RbCd2F6 [P-31m] by r²SCAN -> transport spin polarization -100 %
ScCuCoGa [F-43m] by PBEsol -> atomic volume 13.5 Å3/atom
PbFe2(SeO3)4 [P1] by r²SCAN+U -> separation of the two highest valence bands in the VBM spin channel 0.26 eV
RuNbO4 [I41md], Nb–Ru exchange defect, charge: 0 by r²SCAN -> formation energy of a close antisite pair -0.10 eV